DFT results

With r2SCAN+rVV10 with HSE06 band edges, we obtain for a selenium vacancy defect (Vac(Se)) in NbCu2AgSe4 [P-42m, No. 111] (in the growth limit that most favours this defect) (remark: further charges may be stable) a formation energy ΔEf with the Fermi level at the center of the bandgap of 3.19 eV.